Crystal; Space group; Theory; Result
Tb3MnB7; Cmcm, No. 63; r2SCAN meta-GGA; resistivity–mean free path product along the worst axis 96.2 ×10⁻¹⁶ Ω m²
Hf3Fe4P4; Immm, No. 71; r2SCAN meta-GGA; "resistivity–mean free path product along the worst axis 27.0 ×10⁻¹⁶ Ω m²; transport spin polarization 4 %"
Zr6RhSe2; P-62m, No. 189; r2SCAN meta-GGA; resistivity–mean free path product along the worst axis 51.0 ×10⁻¹⁶ Ω m²
Ba3Pd7Au2; R-3m, No. 166; r2SCAN meta-GGA; resistivity–mean free path product along the worst axis 62.0 ×10⁻¹⁶ Ω m²
ZrAuZn3; P21/m, No. 11; r2SCAN meta-GGA; resistivity–mean free path product along the worst axis 35.8 ×10⁻¹⁶ Ω m²
Lu5Si3; P63/mcm, No. 193; r2SCAN meta-GGA; resistivity–mean free path product along the worst axis 39.4 ×10⁻¹⁶ Ω m²
La3SnN; P63/mmc, No. 194; r2SCAN+rVV10; "resistivity–mean free path product along the worst axis 32.3 ×10⁻¹⁶ Ω m²; transport spin polarization 13 %"
Mn3ZnCN; P-3m1, No. 164; r2SCAN meta-GGA; resistivity–mean free path product along the worst axis 42.5 ×10⁻¹⁶ Ω m²
Ni12Al3Sn; P4/mmm, No. 123; r2SCAN meta-GGA; "resistivity–mean free path product along the worst axis 21.8 ×10⁻¹⁶ Ω m²; transport spin polarization 16 %"
Y2AuAl8; P4/mmm, No. 123; r2SCAN meta-GGA; resistivity–mean free path product along the worst axis 29.3 ×10⁻¹⁶ Ω m²
Sc10PdAg3; P63/mmc, No. 194; r2SCAN meta-GGA; resistivity–mean free path product along the worst axis 127 ×10⁻¹⁶ Ω m²
Zr3RhPd2; Cmmm; r2SCAN meta-GGA; resistivity–mean free path product along the worst axis 14.5 ×10⁻¹⁶ Ω m²
Ca3Ru2Ge7; Cmmm, No. 65; r2SCAN meta-GGA; resistivity–mean free path product along the worst axis 45.8 ×10⁻¹⁶ Ω m²
Sr2MgAg3Ga4; P-4m2, No. 115; r2SCAN meta-GGA; resistivity–mean free path product along the worst axis 21.2 ×10⁻¹⁶ Ω m²
SrLa2Ga4; Immm; r2SCAN meta-GGA; resistivity–mean free path product along the worst axis 54.2 ×10⁻¹⁶ Ω m²
BaSr5Zn4; P4/mmm, No. 123; r2SCAN meta-GGA; "resistivity–mean free path product along the worst axis 48.4 ×10⁻¹⁶ Ω m²; transport spin polarization 6 %"